Calculated properties

YOBr3 in P21; r2SCAN+rVV10; magnetic moment per formula unit 0.00 μB